DFT results

Sr2PdAl6 in P-3m1, trigonal; r2SCAN; bare Drude plasma energy: 4.19 eV; lowest-energy plasmon: 13.13 eV; plasmonic figure of merit −ε′/ε″ at 633 nm: 0.42; solar absorptance at zero transmittance: 35 %; luminous transmittance T_lum for a 10 nm thin film: 26 %; hyperbolic window width: 0.00 eV
Pd4Ag2Hg8Cd4S3 in P-4m2, tetragonal; r²SCAN+rVV10; total magnetic moment per atom: 0.00 Bohr magnetons per atom
Y6Al2Bi in Immm, orthorhombic; r2SCAN; absolute local spin moment on Y including SOC: 0.23 μB
NiGeTeO6 in P42nm, tetragonal, (110)-oriented surface; r²SCAN+U; surface energy per unit area: 1.27 J/m²